Calculations on As5SnTa4 in R-3m, no. 166 with r²SCAN+rVV10 yield a net magnetic moment of 0.00 μB per formula unit.

With r²SCAN+U, we obtain for CrMnNbO6 in P42nm, no. 102 a total spin moment of 0.00 μB per formula unit.

Calculations on Ba5Co2Cr3O14 in P1, no. 1 with r2SCAN meta-GGA (remark: another spin order may be lower) yield a magnetic moment of 1.99 μB per formula unit.

With r2SCAN meta-GGA, we obtain for O4PtRh2 in Pmn21, no. 31 a net magnetic moment of 0.68 μB per formula unit.

Calculations on Ba2CrO5SV in I4mm, no. 107 with LAK (remark: not the ground state) yield a magnetic moment of 3.00 μB/formula unit.

With r²SCAN+rVV10, we obtain for Sr(IO3)2 in P-3 a net magnetic moment of 0.00 μB per formula unit.

With r2SCAN meta-GGA, we obtain for Co7Si4Ti4 in C2/c, no. 15 a magnetic moment of 5.00 μB/formula unit.

Calculations on Ag10Cu8Mg2O15 in I41/a with r²SCAN+rVV10 yield a net magnetic moment of 0.00 μB/formula unit.

Calculations on B2 InY with DFT (PBE) yield a net magnetic moment of 0.00 μB/formula unit.

Calculations on LiNdSeTe5 in P21/m, no. 11 with vdW-DF3-opt2 (remark: 4f moments left out) yield a net moment of 0.00 μB/formula unit.

Calculations on CrFe4V5 in P4/mmm, no. 123 with DFT (PBEsol) yield a net magnetic moment of 2.28 μB/formula unit.

Calculations on CuAlCl4 (cuprous tetrachloroaluminate) in P-42c, no. 112 with HSE06 hybrid DFT yield a net moment per formula unit of 0.00 μB.

With DFT (PBEsol), we obtain for Mn4TiZr in F-43m, no. 216 a total spin moment of 2.42 μB/formula unit.

Calculations on MgMn2Pd5 in I4/mmm, no. 139 with r2SCAN meta-GGA yield a total magnetic moment of 0.00 μB/formula unit.

With r2SCAN meta-GGA, we obtain for CuZn2GaTe4 in I-42m a magnetic moment per formula unit of 0.00 μB.

With DFT (PBEsol), we obtain for Er2O7Zr2 in C2/m, no. 12 (remark: another spin order may be lower) a net moment of 6.00 μB/formula unit.

Calculations on CsCl-type TlTm with r2SCAN meta-GGA (remark: 4f moments left out) yield a net magnetic moment per formula unit of 0.00 μB.

With DFT (PBE), we obtain for VSi2C2Sn in P3m1 (remark: another spin order may be lower) a net magnetic moment per formula unit of 1.94 μB.

With DFT (PBE), we obtain for Fe2MnNi3 in P2/m, no. 10 (remark: another spin order may be lower) a net magnetic moment of 9.27 μB per formula unit.

With r2SCAN meta-GGA, we obtain for IrOs2Ti3 in P-3m1, no. 164 a total magnetic moment of 0.00 μB per formula unit.

With r2SCAN meta-GGA, we obtain for GaIn3S4 in Pm, no. 6 a net magnetic moment of 0.00 μB per formula unit.

Calculations on CaMn3NiO8 in R-3m, no. 166 with r2SCAN meta-GGA (remark: another spin order may be lower) yield a magnetic moment of 11.00 μB/formula unit.

Calculations on Ni7O8 in P-3m1 with r²SCAN+U yield a net magnetic moment of 0.00 μB per formula unit.

Calculations on D022 VPd3 in I4/mmm with WC (remark: not the ground state) yield a net magnetic moment per formula unit of 0.37 μB.